crystal	symmetry	method	conventional cell volume [Å³]	number of atoms in the cell	volume per atom [Å³]
Tl2ZnO2	P3m1	rev-vdW-DF2	89.25	5	17.85